Calculated properties

BaFe(SeO4)2 [P-1] by r2SCAN+U => energy above hull 66 meV/atom, density 4.75 g/cm³
Sn2Cu2Sr [C2/m], V(Sn)[0] center, Sn-rich limit by r2SCAN => unrelaxed formation energy 2.05 eV, change of net moment 0.0 μB